PuInPbBr<sub>6</sub> (P-31c) by r²SCAN+rVV10 → site moments (Pu) 4.81 μB
VAmBaO<sub>4</sub> (I4mm) by r²SCAN+U → site moments (Am) 5.77 μB, site moments (V) 1.31 μB
Sc<sub>4</sub>LaSi<sub>4</sub> (P2<sub>1</sub>2<sub>1</sub>2<sub>1</sub>) by r2SCAN → site moments (La) 0.07 μB
Co<sub>6</sub>FeZr<sub>2</sub> (C2/m) by r2SCAN → site moments (Zr) -0.37 μB, site moments (Fe) 2.63 μB
CuPt<sub>3</sub>Pd<sub>6</sub> (P2<sub>1</sub>/m) by r2SCAN → site moments (Cu) 0.03 μB
Al<sub>2</sub>Ni<sub>9</sub>Co (P-1) by r2SCAN → site moments (Co) 1.77 μB, site moments (Al) -0.03 μB
Pa<sub>3</sub>NaK<sub>4</sub>Se<sub>8</sub> (R-3m) by r²SCAN+rVV10 → site moments (Pa) 1.13 μB
NbVO4 (I41/a) by r²SCAN+U → site moments (V) 1.57 μB
C6H12MnO14P2 (P-1) by r²SCAN+U+rVV10 → site moments (Mn) 4.23 μB
V2Ru5Ir (Amm2) by r2SCAN → site moments (Ir) -0.09 μB
NpY<sub>2</sub>O<sub>6</sub> (Immm) by r2SCAN → site moments (Np) 1.07 μB
Gd<sub>2</sub>Ca<sub>3</sub>Sb<sub>3</sub>O<sub>14</sub> (C2/m) by r2SCAN → site moments (Gd) 6.80 μB
AlMnCrC (P-3m1) by r2SCAN → site moments (Al) -0.06 μB
BaSr4Ir (C2/c) by r2SCAN → site moments (Ba) 0.10 μB
Ni<sub>15</sub>Fe<sub>4</sub>Mn (P4/mmm) by r2SCAN → site moments (Mn) 3.57 μB
Rb<sub>2</sub>PuP<sub>2</sub>O<sub>8</sub> (P-3) by r²SCAN+U → site moments (Pu) 3.60 μB
PuBa<sub>2</sub>K<sub>3</sub>O<sub>6</sub> (C2/m) by r²SCAN+U → site moments (Pu) 2.83 μB
CrV<sub>2</sub>Si<sub>6</sub> (C222) by r2SCAN → site moments (V) 0.42 μB, site moments (Cr) 1.09 μB
ScNi<sub>2</sub>Ac<sub>3</sub>O<sub>9</sub> (P-3m1) by r²SCAN+U → site moments (Ni) 1.15 μB
CrAg<sub>2</sub>Rb<sub>3</sub>Br<sub>9</sub> (P-3m1) by r²SCAN+U+rVV10 → site moments (Ag) 0.14 μB, site moments (Cr) 3.03 μB
VCaO<sub>3</sub> (C2/m) by r2SCAN → site moments (V) 0.81 μB
Ag<sub>3</sub>Mg<sub>6</sub>La<sub>2</sub> (P-62m) by r2SCAN → site moments (La) 0.05 μB
Cr<sub>2</sub>MnNa<sub>3</sub>Te<sub>6</sub> (C2/m) by r²SCAN+rVV10 → site moments (Mn) 4.20 μB, site moments (Cr) 3.21 μB
Mg<sub>2</sub>SrBa<sub>8</sub> (C2/m) by r2SCAN → site moments (Sr) -0.06 μB, site moments (Mg) -0.04 μB